r2SCAN with HSE06 band edges predicts that silicon-site phosphorus in orthorhombic Cu₂CdSiSe₄ in Pmn2₁, No. 31 has a full width at half maximum of the emission band at 300 K for hole capture at charge 0 of 0.26 eV. r2SCAN with HSE06 band edges predicts that yttrium-site europium in YAP (yttrium monoaluminate) has a full width at half maximum of the emission band at 300 K for hole capture at charge -1 of 0.61 eV. r2SCAN with HSE06 band edges predicts that nitrogen-site carbon in monoclinic Hf₃O₃N₂ in Cm, No. 8 (Wyckoff position 2a (0.62, 0, 0.69)) (remark: further charges may be stable) has a 300 K emission peak width (FWHM) for capture of a CBM electron by the 0 charge state of 0.54 eV. r2SCAN+rVV10 with HSE06 band edges predicts that the iodine vacancy in monoclinic hafnium iodide in C2/c, No. 15 (8f site at (0.05, 0.37, 0.12)) has a full width at half maximum of the emission band at 300 K for hole capture at charge 0 of 0.42 eV. r2SCAN with HSE06 band edges gives Y on Nb's site in fergusonite YNbO4 in C2/c (remark: further charges may be stable) a 300 K emission peak width (FWHM) for capture of a CBM electron by the -1 charge state of 0.65 eV. r2SCAN+rVV10 with HSE06 band edges gives gallium-site nickel in tetragonal AgGa₂AsSe₂ in I4̄m2, No. 119 a 300 K emission peak width (FWHM) for capture of a CBM electron by the 0 charge state of 0.21 eV. r2SCAN with HSE06 band edges predicts that oxygen-site nitrogen in tetragonal NaPrO₂ in I4₁/amd, No. 141 (remark: further charges may be stable) has a 300 K emission peak width (FWHM) for capture of a CBM electron by the 0 charge state of 0.58 eV. r2SCAN with HSE06 band edges gives barium-site potassium in double perovskite Ba₂TmNbO₆ a 300 K emission peak width (FWHM) for capture of a CBM electron by the 0 charge state of 0.69 eV. r2SCAN with HSE06 band edges predicts that tin-site aluminum in orthorhombic distrontium stannate in Cmce, No. 64 (remark: further charges may be stable) has a 300 K emission peak width (FWHM) for capture of a CBM electron by the 0 charge state of 0.69 eV. HSE06 gives zirconium-site molybdenum in t-zirconium(IV) oxide a 300 K emission peak width (FWHM) for capture of a CBM electron by the +2 charge state of 0.75 eV. r2SCAN with HSE06 band edges gives the oxygen vacancy in trigonal Mg₂ZnO₃ in P3̄m1, No. 164 (2d position, fractional coordinates 1/3, 2/3, 0.83) (remark: further charges may be stable) a full width at half maximum of the emission band at 300 K for hole capture at charge +1 of 0.64 eV. r2SCAN with HSE06 band edges gives aluminum on the sodium site in orthorhombic NaAlSiO₄ in Pca2₁, No. 29 (Wyckoff position 4a (0.02, 0.05, 0)) (remark: further charges may be stable) a full width at half maximum of the emission band at 300 K for hole capture at charge +1 of 0.94 eV.